formula & space group & method & result \\
\hline
TaGe & I41md & PET-OMat-S (machine-learned potential) & volume of the unit cell 144.4 Å³; number of atoms in the cell 8 \\
Ag6As2O6SeS & R3 & r²SCAN & conventional cell volume (hexagonal axes) 840.8 Å³; number of atoms in the cell 48 \\
gamma-magnesium silver antimonide & - & PET-OMAD-S (machine-learned potential) & conventional cell volume (12 atoms) 270.8 Å³ \\
Mg₃NiPd₂ & P4/mmm & r²SCAN & unit cell volume (6 atoms) 90.18 Å³ \\
G-phase Co₁₆Ge₇Hf₆ & - & r²SCAN & volume of the conventional unit cell (116 atoms) 1520 Å³ \\
L12 GeNi₃ & - & PET-OMat-S (machine-learned potential) & cell volume (4 atoms) 45.44 Å³ \\
F₆KRb₅ & C2/m & r²SCAN & cell volume (24 atoms) 522.5 Å³ \\
O₈SrV₃ & C2/m & PET-OMat-S (machine-learned potential) & volume of the conventional unit cell (Z = 2) 359.2 Å³; volume per atom 14.97 Å³ \\